{"formula": "delafossite CuCoO2", "sg": "R-3m", "xc": "r2SCAN+U", "electron effective mass in the ab plane [m0]": 0.92, "electron effective mass along c [m0]": 0.74}
{"formula": "Cs2O", "sg": "#164", "xc": "r2SCAN+rVV10", "electron DOS mass m_de [m0]": 0.39, "CB effective density of states at 300 K [per cm³]": 6.1e+18, "energy offset of the second conduction band from the first [eV]": 2.11, "hole eff. mass [m0]": 1.8, "m_dh* [m0]": 5.6, "effective density of states at the valence band edge at 300 K [per cm³]": 3.4e+20}